Simulation summary

According to PBEsol, Ni3Ag2Cu7 (P-4m2) has a cell volume (Z = 1) of 143.1 Å³.
At the r2SCAN+rVV10 level, monoclinic zirconium oxide shows a cell volume of 140.2 Å³ and a number of formula units Z of 4.
According to PBEsol, Bi₂AsTe (#166) has a volume of the conventional unit cell (hexagonal axes, 12 atoms) of 350.3 Å³.
At the MACE-MPA-0 (machine-learned potential) level, Ta₂SiGe (#25) shows a conventional cell volume (4 atoms) of 64.15 Å³.
At the r2SCAN+rVV10 level, NH₄AgWS₄ (#82) shows a unit-cell volume of 365.0 Å³ and a number of formula units Z of 2.
At the LDA level, Cd₄S₂SeTe (#47) shows a cell volume of 175.8 Å³ and a number of formula units Z of 1.
At the r2SCAN+U+rVV10 level, Cu8RuV7O32 (Cmm2) shows a cell volume V of 1025 Å³ and a number of atoms in the cell of 96.
According to PET-OMat-S (machine-learned potential), Pt3PdSiGe3 (Pm) has a cell volume of 131.4 Å³ and a number of atoms in the cell of 8.
At the HISS level, Ti₂ZnGa₃ (#65) shows a volume of the unit cell of 180.7 Å³, a number of formula units Z of 2 and a volume per atom of 15.06 Å³.
According to SevenNet-0+D3(BJ) (machine-learned potential), Be2CuScTe4 (Fmm2) has a volume of the conventional unit cell of 819.6 Å³ and a number of formula units Z of 4.
At the PBEsol level, zincblende SiGe shows a unit cell volume of 169.9 Å³ and a number of formula units Z of 4.
At the PET-OMat-S (machine-learned potential) level, Al₂LaInSi (#107) (remark: doubtful: it relaxed to a cell whose proportions differ from the given one's by over 8%) shows a volume of the conventional unit cell (10 atoms) of 220.5 Å³.
According to PBEsol, zabuyelite (dilithium carbonate) (#15) has a unit cell volume of 232.8 Å³, a number of formula units Z of 4 and a volume per atom of 9.701 Å³.
At the LDA level, ZrAl2Mn3 (P4/mmm) (remark: doubtful: it relaxed to a cell whose proportions differ from the given one's by over 8%) shows a unit cell volume (Z = 1) of 79.30 Å³.
According to r2SCAN+rVV10, CuGa3As2Se2 (P-4m2) has a unit cell volume (Z = 1) of 176.2 Å³.
According to r²SCAN, Na₂PbSnCl₆ (#146) has a cell volume (hexagonal axes) of 860.2 Å³ and a number of atoms in the cell of 30.
At the PBEsol level, SrAuIn₂Ge (#107) shows a unit cell volume of 240.6 Å³ and a number of formula units Z of 2.
At the r²SCAN level, BaPt2Cu2 (I4/mmm) shows a unit cell volume (Z = 2) of 198.2 Å³.
According to PBE, Cs2CO3 (P21/c) has a unit cell volume of 545.0 Å³, a number of atoms in the cell of 24 and a volume per atom of 22.71 Å³.
According to r²SCAN, Ca₂AgTa₃O₁₀ (#119) has a unit-cell volume of 446.7 Å³ and a number of atoms in the cell of 32.
At the optB88-vdW level, Mg₂Ta₂O₇ (#12) shows a cell volume of 303.1 Å³ and a number of atoms in the cell of 22.
At the r²SCAN level, Y₄Si₃ (#220) shows a unit cell volume of 680.1 Å³, a number of formula units Z of 4 and a volume per atom of 24.29 Å³.
At the PBEsol level, NiAs-type titanium(II) selenide (#194) shows a cell volume of 65.94 Å³, a number of atoms in the cell of 4 and a volume per atom of 16.48 Å³.
According to HSE06, EuLaPt₂Zn₂ (#164) has a volume of the conventional unit cell of 137.9 Å³ and a number of atoms in the cell of 6.
At the MACE-MPA-0 (machine-learned potential) level, NbW₂Mo₃ (#12) shows a volume of the conventional unit cell of 194.5 Å³ and a number of formula units Z of 2.
At the r²SCAN level, TiCuRhGa (#216) shows a volume of the unit cell (Z = 4) of 220.7 Å³.
According to MACE-MPA-0 (machine-learned potential), In₂NAs (#156) has a unit cell volume (4 atoms) of 87.56 Å³.
According to PBE, Fe₃SSe₂ (#194) (remark: doubtful) has a unit cell volume of 211.9 Å³ and a number of formula units Z of 2.
At the PBEsol level, BaGa2Ge2 (P-3m1) shows a unit cell volume (Z = 1) of 122.6 Å³ and a volume per atom of 24.51 Å³.
At the r2SCAN+rVV10 level, Pb2InTe2I (Cmcm) shows a unit cell volume of 829.2 Å³, a number of formula units Z of 4 and a volume per atom of 34.55 Å³.
According to rev-vdW-DF2, Ca₂SnPI₃ (#123) has a unit cell volume (7 atoms) of 234.6 Å³.
According to SG4, Rb2CsNbO4 (I-42m) has a conventional cell volume of 399.2 Å³ and a number of formula units Z of 2.